{"compound": "Ba2Pt3", "space_group": "No. 164", "method": "HSE06", "conventional cell volume [Å³]": 171.7, "number of atoms in the cell": 5, "volume per atom [Å³]": 34.34}
{"compound": "wolframite-type nickel molybdate", "method": "r2SCAN+U", "conventional cell volume (12 atoms) [Å³]": 127.6}
{"compound": "Pb3Mn2Ru2O12", "space_group": "No. 115", "method": "r2SCAN+rVV10", "conventional cell volume [Å³]": 225.0, "number of atoms in the cell": 19}
{"compound": "antifluorite magnesium germanide", "space_group": "No. 225", "method": "r²SCAN", "conventional cell volume [Å³]": 256.6, "number of atoms in the cell": 12}
{"compound": "ScMoSnN", "space_group": "No. 186", "method": "r²SCAN", "conventional cell volume [Å³]": 124.2, "number of formula units Z": 2}
{"compound": "Sr2MgAu", "space_group": "No. 38", "method": "PET-OMat-S (machine-learned potential)", "conventional cell volume [Å³]": 271.4, "number of formula units Z": 2, "volume per atom [Å³]": 33.92}
{"compound": "RhCoAl2", "space_group": "No. 225", "method": "r²SCAN", "conventional cell volume (16 atoms) [Å³]": 197.0}
{"compound": "ZrAsP", "space_group": "No. 62", "method": "r2SCAN+rVV10", "conventional cell volume [Å³]": 213.2, "number of atoms in the cell": 12, "volume per atom [Å³]": 17.77}
{"compound": "nickel ferrite (NiFe2O4)", "space_group": "No. 74", "method": "r²SCAN", "conventional cell volume [Å³]": 577.9, "number of atoms in the cell": 56, "volume per atom [Å³]": 10.32}
{"compound": "CuSnP", "space_group": "No. 62", "method": "HSE06+D3", "conventional cell volume (12 atoms) [Å³]": 220.9}
{"compound": "CoNiSi2As2", "space_group": "No. 160", "method": "PBE", "conventional cell volume (hexagonal axes, 18 atoms) [Å³]": 267.5, "volume per atom [Å³]": 14.86}
{"compound": "GeScSbTe4", "space_group": "No. 119", "method": "LDA", "conventional cell volume (Z = 2) [Å³]": 410.5}
{"compound": "PbGeSi6", "space_group": "P3m1", "method": "PBE", "conventional cell volume (8 atoms) [Å³]": 183.5}
{"compound": "YZnGa", "space_group": "No. 186", "method": "MS2", "conventional cell volume (Z = 2) [Å³]": 117.7}
{"compound": "LiVO2", "space_group": "No. 166", "method": "PET-MAD-S 1.6 (machine-learned potential)", "conventional cell volume (hexagonal axes) [Å³]": 98.81, "number of atoms in the cell": 12}
{"compound": "simple cubic bismuth", "space_group": "No. 221", "method": "PBE+rVV10L", "conventional cell volume (1 atom) [Å³]": 34.53, "volume per atom [Å³]": 34.53}
{"compound": "Ti2In3Al3", "space_group": "No. 47", "method": "r²SCAN", "conventional cell volume [Å³]": 145.3, "number of formula units Z": 1}
{"compound": "CaLa2Ga6", "space_group": "No. 191", "method": "r²SCAN", "conventional cell volume [Å³]": 212.7, "number of formula units Z": 1, "volume per atom [Å³]": 23.63}
{"compound": "YNb3O6", "space_group": "No. 167", "method": "r²SCAN", "conventional cell volume (hexagonal axes) [Å³]": 766.2, "number of atoms in the cell": 60}
{"compound": "AgIBr6", "space_group": "Fm-3m", "method": "LDA", "conventional cell volume [Å³]": 1238, "number of atoms in the cell": 32}
{"compound": "SrCu2Se2", "space_group": "No. 164", "method": "HISS+SOC", "conventional cell volume (5 atoms) [Å³]": 107.0, "volume per atom [Å³]": 21.40}
{"compound": "HfGeSi2O8", "space_group": "No. 44", "method": "PBE", "conventional cell volume [Å³]": 232.9, "number of formula units Z": 2, "volume per atom [Å³]": 9.705}
{"compound": "3C-SiC", "space_group": "F-43m", "method": "PET-OMAD-S (machine-learned potential)", "conventional cell volume [Å³]": 82.76, "number of atoms in the cell": 8}
{"compound": "K5Li3O4", "space_group": "No. 215", "method": "r²SCAN", "conventional cell volume [Å³]": 210.9, "number of formula units Z": 1, "volume per atom [Å³]": 17.57}
{"compound": "In4P3As", "space_group": "No. 115", "method": "r²SCAN", "conventional cell volume [Å³]": 211.2, "number of atoms in the cell": 8, "volume per atom [Å³]": 26.40}
{"compound": "In2AlPAs2", "space_group": "No. 164", "method": "PET-OMat-S (machine-learned potential)", "conventional cell volume [Å³]": 127.9, "number of formula units Z": 1, "volume per atom [Å³]": 21.32}
{"compound": "Ti4Cr2Ga3C3", "space_group": "No. 15", "method": "r²SCAN", "conventional cell volume [Å³]": 609.1, "number of formula units Z": 4}
{"compound": "Sc2CuGa9", "space_group": "No. 123", "method": "r²SCAN", "conventional cell volume [Å³]": 197.3, "number of atoms in the cell": 12, "volume per atom [Å³]": 16.44}
{"compound": "Cu2TeI6", "space_group": "No. 148", "method": "PET-MAD-S 1.6+D3(BJ) (machine-learned potential)", "conventional cell volume (hexagonal axes) [Å³]": 936.4, "number of formula units Z": 3}
{"compound": "TiWAl10", "space_group": "P312", "method": "rSCAN", "conventional cell volume (Z = 1) [Å³]": 185.7, "volume per atom [Å³]": 15.47}
{"compound": "CdHgO2", "space_group": "P63/mmc", "method": "rVV10", "conventional cell volume (8 atoms) [Å³]": 138.4}
{"compound": "Fe4Al3Si", "space_group": "P4/mmm", "method": "HISS", "conventional cell volume [Å³]": 89.30, "number of atoms in the cell": 8}